DFT results

Cu2Pd3Sr [No. 191]
functional: r²SCAN
electrons per atom (filled shells, Pd 4d): 9.5
band centre from the Fermi level (filled shells, Pd 4d): -2.55 eV
electrons per atom (filled shells, Cu 3d): 9.8
band centre from the Fermi level (filled shells, Cu 3d): -2.24 eV

CeEuAl2O6 [Imm2]
functional: r²SCAN
electrons per atom (filled shells, Ce 5d): 1.3
band centre from the Fermi level (filled shells, Ce 5d): -4.62 eV
electrons per atom (filled shells, Ce 4f): 0.9
electrons per atom (filled shells, Eu 5d): 1.0
band centre from the Fermi level (filled shells, Eu 5d): -4.42 eV

CrMnNbV [No. 216]
functional: r²SCAN
electrons per atom (filled shells, Nb 4d): 4.4
band centre from the Fermi level (filled shells, Nb 4d): -2.41 eV
electrons per atom (filled shells, V 3d): 3.8
band centre from the Fermi level (filled shells, V 3d): -1.78 eV
electrons per atom (filled shells, Cr 3d): 5.2
band centre from the Fermi level (filled shells, Cr 3d): -1.71 eV

B2O6Te [No. 14]
functional: r²SCAN
electrons per atom (filled shells, B 2p): 1.0
band centre from the valence band top (filled shells, B 2p): -4.22 eV
electrons per atom (filled shells, Te 5s): 0.8
band centre from the valence band top (filled shells, Te 5s): -10.32 eV
electrons per atom (filled shells, Te 5p): 1.3
band centre from the valence band top (filled shells, Te 5p): -6.10 eV